At the r2SCAN level, KBi2NbO6 (potassium bismuth niobium oxide) (#12) shows a lowest q = 0 optical phonon frequency ν_opt (minus sign if imaginary) of -38.03 1/cm.

At the PET-OMat-S (machine-learned potential) level, ZrTiSi (zirconium titanium silicide) (#69) shows a lowest q = 0 optical phonon frequency ν_opt (minus sign if imaginary) of 145.0 1/cm.

At the MACE-MPA-0 (machine-learned potential) level, bilayer Ruddlesden–Popper La3Co2O7 shows a lowest q = 0 optical phonon frequency ν_opt (minus sign if imaginary) of -65.08 1/cm.

At the HISS level, ZrRuPdGa intermetallic (#216) shows a lowest q = 0 optical phonon frequency ν_opt (minus sign if imaginary) of 146.6 1/cm.